Calculated properties

Hg3Be2Se4Te (R3m) by HISS → calculated direct band gap 0.175 eV
Sc2GaN3 (P-3m1), biaxially strained by -1% in the (0001) plane by PBEsol → calculated direct band gap 1.859 eV
RbPbTlBr6 (P312) by DD-r2SCANH → calculated direct band gap 3.578 eV
RbSc2TlSe4 (P-6m2) by HSE12s → calculated direct band gap 2.833 eV, hole effective mass (harmonic mean over directions) 0.609 m0
MgHg2Zn3S6 (P3m1), at 0.5 GPa by DD-RSH-CAM → calculated direct band gap 2.358 eV
dicadmium stannate (Pbam) by HSE06 → calculated direct band gap 2.087 eV
bismuthinite (Bi2S3) (Pnma), -0.75% biaxial strain in the (100) plane by sX-LDA → calculated direct band gap 1.681 eV [expt.: Bi2S3 (Pnma): smallest direct gap = 1.7 eV (electrodeposited film)]
AgZn2GaSe4 (I-42m), -1.2% uniaxial deformation along [110] by HSE06 → calculated direct band gap 1.812 eV, E(ε) − E(0) 0.739 meV atom⁻¹, tension-positive uniaxial stress -0.818 GPa